Simulation summary

We ran DFT (r2SCAN) on tetragonal CaRhPdGe2 (space group I-4m2) and found that its mean imaginary relative permittivity ε″ due to interband transitions in the 800–2500 nm range is 31.7, its mean absorption cross section per unit volume of a small sphere in water at wavelengths from 700 to 1350 nm is 6.5 μm² per μm³ and its mean absorption cross section per unit volume of a small sphere in water at wavelengths from 400 to 700 nm is 23.0 μm² per μm³.

We ran DFT (r2SCAN) on cubic BaNbO3 and found that its mean imaginary relative permittivity ε″ due to interband transitions in the 800–2500 nm range is 0.2, its mean absorption cross section per unit volume of a small sphere in water at wavelengths from 700 to 1350 nm is 52.4 μm² per μm³ and its mean absorption cross section per unit volume of a small sphere in water at wavelengths from 400 to 700 nm is 7.8 μm² per μm³.

When cubic LiPtBi (space group F-43m) is calculated with DFT (r2SCAN), the mean imaginary relative permittivity ε″ due to interband transitions in the 800–2500 nm range is 17.8, the mean absorption cross section per unit volume of a small sphere in water at wavelengths from 700 to 1350 nm is 4.4 μm² per μm³ and the mean absorption cross section per unit volume of a small sphere in water at wavelengths from 400 to 700 nm is 38.3 μm² per μm³.

We ran DFT (r2SCAN) on CsCl-type TiRu and found that its mean imaginary relative permittivity ε″ due to interband transitions in the 800–2500 nm range is 15.4, its mean absorption cross section per unit volume of a small sphere in water at wavelengths from 700 to 1350 nm is 2.7 μm² per μm³ and its mean absorption cross section per unit volume of a small sphere in water at wavelengths from 400 to 700 nm is 6.3 μm² per μm³.